Formula  Symmetry  Functional  Result
(C12H14N2)Cl2  P-1, #2  HSE06 hybrid DFT  computed Eg (direct) 3.32 eV; computed SOC-corrected band gap 3.28 eV
Cl6GaNaZn2  C2/c, #15  HSE06 hybrid DFT  computed Eg (direct) 4.32 eV; computed SOC-corrected band gap 4.32 eV
C10H6Cu3N16O4  P2_1/c, #14  HSE06 hybrid DFT  computed Eg (direct) 2.92 eV
Cl6KRb2Rh  P-3m1, #164  HSE06 hybrid DFT  computed Eg (direct) 3.51 eV; computed SOC-corrected band gap 3.44 eV
Ag4CdP12  P21/c  r2SCAN meta-GGA  computed Eg (direct) 0.97 eV
C18H13BrS  P-1, #2  HSE06 hybrid DFT  computed Eg (direct) 3.48 eV; computed SOC-corrected band gap 3.40 eV
CuP3Si2  Imm2, #44  HSE06 hybrid DFT  computed Eg (direct) 0.27 eV; computed SOC-corrected band gap 0.27 eV; computed SOC-corrected minimum direct gap 0.27 eV
trifluorosulfonium tetrafluoroborate  P2_13, #198  HSE06 hybrid DFT  computed Eg (direct) 8.08 eV
Cs3K2P4  C2/m, #12  HSE06 hybrid DFT  computed Eg (direct) 0.89 eV
Bi2Sr2Zn  Ibam, #72  HSE06 hybrid DFT  computed Eg (direct) 0.74 eV; computed SOC-corrected band gap 0.00 eV
H3O19SV3Zn7  P6_3mc, #186  r2SCAN meta-GGA  computed Eg (direct) 3.03 eV
Ca2ThPuN4  P2/m  r2SCAN meta-GGA  computed Eg (direct) 0.87 eV; computed SOC-corrected band gap 0.79 eV